Simulation summary

Q: What does r²SCAN give for Ti2Pd2GaSb (Pmn21)?
A: The conventional cell volume is 223.1 Å³ and the number of formula units Z is 2.